Formula, Functional, Ionisation potential [eV], Electron affinity [eV]
⅔ As + ⅓ CN on Ge(111), VASP (HSE06), 6.90, 6.15